Simulation summary

Sr2Zn3P2O14Te2 (P21/c) / r²SCAN / elastic constant (C46): -2.8 GPa